{"compound": "C24H30O18P6Tb2", "space_group": "No. 2", "method": "r2SCAN+rVV10", "bulk over shear modulus": 2.04, "longitudinal sound speed [km/s]": 3.69, "transverse sound speed [km/s]": 2.01, "mean sound speed [km/s]": 2.25, "Debye temperature [K]": 308, "minimum lattice thermal conductivity [W/(m K)]": 0.91}
{"compound": "HfTaMn2Ir2Al2", "space_group": "No. 115", "method": "r²SCAN", "remark": "metallic, and in good metals electrons carry most of the heat", "bulk over shear modulus": 2.80, "longitudinal sound speed [km/s]": 4.60, "transverse sound speed [km/s]": 2.26, "mean sound speed [km/s]": 2.54, "Debye temperature [K]": 304, "minimum lattice thermal conductivity [W/(m K)]": 0.82}